Computed values

ZrCaF6 (P4_2/m, no. 84) by PBEsol => volume of the unit cell (16 atoms) 205.0 Å³, volume per atom 12.81 Å³
K5NaH6 (C2/m) by r2SCAN => volume of the conventional unit cell 506.6 Å³, number of formula units Z 2
MgCd5S5Se (Cm, no. 8) by PET-OMat-S+D3(BJ) (machine-learned potential) => unit cell volume (Z = 2) 606.2 Å³
SiC (P3m1, no. 156) by LDA => unit cell volume 63.53 Å³, number of formula units Z 3
HfGaCl5 (C2/c, no. 15) by r2SCAN+rVV10 => cell volume V 794.6 Å³, number of atoms in the cell 28
Ag2BrCl (P4/mmm, no. 123) by PET-OMAD-S (machine-learned potential) => cell volume V 86.25 Å³, number of formula units Z 1
AgMgSc2 (Fm-3m, no. 225) by r2SCAN => volume of the unit cell 340.6 Å³, number of formula units Z 4
CoMg2O3 (P-3m1, no. 164) by r2SCAN => unit cell volume 56.13 Å³, number of formula units Z 1
GaInLu2O6 (R3, no. 146) by PBEsol => cell volume V (hexagonal axes) 370.7 Å³, number of atoms in the cell 30
Bi4BaRbCs2O12 (P4/mmm, no. 123) by r2SCAN+rVV10 => unit cell volume (20 atoms) 313.2 Å³, volume per atom 15.66 Å³
InFeRuNb (F-43m, no. 216) by MACE-MPA-0 (machine-learned potential) => unit-cell volume 250.4 Å³, number of atoms in the cell 16
C3H3BrN2O3 (P21/m) by LDA => unit cell volume (24 atoms) 257.9 Å³, volume per atom 10.75 Å³
Mo6NbW (Amm2, no. 38) by PET-OMAD-S (machine-learned potential) => volume of the unit cell (16 atoms) 249.8 Å³
VTaO5 (P4/n, no. 85) by r2SCAN => unit cell volume (Z = 2) 181.7 Å³
PtPd3 (P-6m2) by EAM (force field) => cell volume (Z = 1) 58.89 Å³
AlTlZnSeTe3 (P1, no. 1) by HSE12 => unit-cell volume (7 atoms) 218.2 Å³
SrAgAs (P63/mmc) by PBE => conventional cell volume (Z = 2) 154.7 Å³
Ga7P2As3Sb2 (R3m, no. 160) by HSE06 => conventional cell volume (hexagonal axes, Z = 3) 1000 Å³
Ga2BiN3 (P3m1, no. 156) by PBE => unit cell volume 87.08 Å³, number of formula units Z 1
Ga4In3BSb8 (P3m1, no. 156) by r2SCAN => unit cell volume (16 atoms) 477.9 Å³, volume per atom 29.87 Å³
ZnPa2Si2 (P4/mbm, no. 127) by r2SCAN => unit-cell volume (Z = 2) 196.0 Å³, volume per atom 19.60 Å³
Ir3FeTi4 (I4/mmm, no. 139) by r2SCAN => unit-cell volume 233.6 Å³, number of atoms in the cell 16
Nb6Sn2As (P-62m) by HSEsol => unit cell volume (Z = 1) 162.2 Å³
Cu6SiO8 (F-43m, no. 216) by r2SCAN => cell volume V 857.3 Å³, number of atoms in the cell 60
Sn2MgF9 (P-1, no. 2) by r2SCAN => volume of the conventional unit cell (Z = 4) 700.3 Å³, volume per atom 14.59 Å³
RhMnP (Pnma, no. 62) by r2SCAN => unit cell volume (Z = 4) 160.8 Å³
WTaC2 (R-3m, no. 166) by PBE => unit-cell volume (hexagonal axes, Z = 3) 130.3 Å³
WO3 (P2_1/c, no. 14) by PET-OMAD-S (machine-learned potential) => volume of the unit cell (Z = 4) 219.4 Å³, volume per atom 13.71 Å³
TaBiMgBaO6 (F-43m, no. 216) by BEEF-vdW => unit-cell volume (Z = 4) 537.5 Å³
Nb6AgNaO16 (C2, no. 5) by r2SCAN => cell volume V (Z = 2) 595.4 Å³
Zr2Ge (I4/mcm, no. 140) by mBEEF => volume of the conventional unit cell 236.8 Å³, number of atoms in the cell 12, volume per atom 19.73 Å³
AlBNSb (Cm, no. 8) by r2SCAN => volume of the conventional unit cell 252.8 Å³, number of formula units Z 4